First-principles data

r²SCAN run on MgTi2FeIr2Ga2 (No. 115) finished: elastic constant C11 = 302 GPa, elastic constant C12 = 64.8 GPa, elastic constant C13 = 149 GPa, elastic constant C33 = 204 GPa, elastic constant C44 = 113 GPa, elastic constant C66 = 31.2 GPa
rMGGAC run on AgGaTe2 (No. 122), ε_[110] = -0.75%, uniaxial finished: computed minimum direct band gap = 1.462 eV [expt.: unstrained AgGaTe2 (chalcopyrite, I-42d): band gap = 1.32 eV (298 K, direct)]
r2SCAN+U run on Ra2FeNpO6 (No. 139) finished: effective mass of electrons = 6.70 m₀
r2SCAN with spin–orbit coupling run on Ba4AsS2Br (No. 10) finished: valence-band spin splitting = 0.00 meV, valence-band spin-splitting constant = 0.00 eV Å, spin splitting of the conduction band = 0.00 meV, linear spin-splitting coefficient of the conduction band = 0.00 eV Å
r2SCAN with HSE06 band edges run on CuInHfS4 (Imma), Hf vacancy, in the growth that favours it most (remark: further charges may be stable) finished: formation energy (E_F = E_g/2) = 2.59 eV
r2SCAN+rVV10 run on BaCaMgCl6 (No. 163) finished: ΔE_hull = 46 meV per atom, cohesive energy per atom = 4.21 eV per atom, mass per unit volume = 2.65 g cm⁻³
r2SCAN+rVV10 shifted to the HSE06 gap run on C4H7Al3FN2O12P3 (No. 2) finished: long-wavelength refractive index = 1.53, high-frequency dielectric constant ε_∞ = 2.33, real part of the complex refractive index at 589 nm = 1.54, optical anisotropy Δn in the long-wavelength limit = 0.091, birefringence at a wavelength of 589 nm = 0.097, constringence = 61
r2SCAN+rVV10 run on Rb2CdGaSb2 (No. 72) finished: daylight transmission at 10 nm thickness = 32 %, hyperbolic bandwidth = 0.44 eV, mean ε2 over 800–2500 nm (interband only, no Drude term) = 5.4
r²SCAN run on CaLa5S8 (No. 82) finished: atomic volume = 24 Å³ per atom
r²SCAN run on Mg5NiRh4 (P4/mmm) (remark: metallic, and in good metals electrons carry most of the heat) finished: Pugh's ratio B/G = 1.90, longitudinal speed of sound = 5.52 km s⁻¹, shear-wave speed c_s = 3.07 km s⁻¹, mean acoustic wave velocity = 3.42 km s⁻¹, Θ_D = 416 K, minimum lattice thermal conductivity = 1.1 W/mK
r²SCAN run on Y3ScSi2 (Immm) finished: CIELAB lightness = 75, CIELAB a* = -1, CIELAB b* (+ yellow, − blue) = 5, chroma C* = 6
PET-OMAD-S+D3(BJ) (machine-learned potential) run on BiSbSTe2 (No. 8), ε_[010] = -2%, uniaxial finished: wavenumber of the lowest-lying optical phonon at the Brillouin zone centre (negative if imaginary) = 29.45 cm^-1
PBEsol run on In2SnTeO8 (No. 65) finished: compression modulus = 168 GPa
r²SCAN run on IrCuGa (No. 187) finished: magnitude of the Ga quadrupole coupling constant = 30.7 MHz, highest Ga NQR frequency = 15.3 MHz
r2SCAN+rVV10 run on CsAlSn4S10 (No. 2) finished: IP of the freestanding monolayer = 7.17 eV, vacuum level offset ΔE_vac between the two sides of an isolated layer = 0.00 eV, computed band gap increase from bulk to freestanding monolayer = 0.05 eV, total magnetic moment per area of an isolated single layer = 0 μB per nm², exfoliation energy normalised by in-plane area = 16.3 meV Å⁻²
r²SCAN run on NbFeGa (No. 74) finished: formation energy from the elements = -0.3 eV per atom
r²SCAN run on Sr2CuZrS5 (No. 36) finished: elastic constant C44 = 18.6 GPa, elastic constant C55 = 37.2 GPa, elastic constant C66 = 30.7 GPa
r²SCAN run on SrCa6Mg6 (No. 71) finished: 400–700 nm absorption cross section per volume of a sphere in water in the small-particle limit = 48 μm²/μm³, 700–1350 nm absorption cross section per volume of a sphere in water in the small-particle limit = 3.3 μm²/μm³
r2SCAN with HSE06 band edges run on BaY4Si5O17 (No. 11), Ba vacancy finished: zero-phonon energy for electron capture at a centre of charge -1 = 4.59 eV, lattice relaxation energy for electron capture by the -1 charge state = 1.36 eV, ⟨ħω⟩ (e⁻ capture, initial q = -1) = 74 meV, lower bound to the Huang-Rhys S factor for electron capture at a centre in charge state -1 = 18.4, classical ΔE_b for nonradiative electron capture at charge -1 = 1.92 eV, luminescence band maximum for radiative capture of an electron by the defect with charge -1 = 3.23 eV
r²SCAN run on Li2BiPuS4 (No. 10) finished: modulus of the Pu atomic spin moment with SO coupling = 4.52 Bohr magnetons
r²SCAN run on ScNiPt2 (No. 139) finished: net magnetization = 0.2 μB/atom
r2SCAN+rVV10 run on Nb(110) on ZrO2-ended BaZrO3(001) (cubic perovskite structure) finished: equilibrium interface separation d_eq = 2.15 angstrom
r²SCAN run on Ba2MgPt4In3 (P-4m2) finished: optical reflectivity R at 450 nm = 41 %, optical reflectivity R at 550 nm = 58 %, optical reflectivity R at 633 nm = 64 %, optical reflectivity R at 650 nm = 64 %
r²SCAN run on V2CSb (No. 166) finished: elastic constant C11 = 260 GPa, elastic constant C12 = 113 GPa, elastic constant C13 = 77.9 GPa, elastic constant C33 = 274 GPa, elastic constant C44 = 79.7 GPa, elastic constant C14 = 4.4 GPa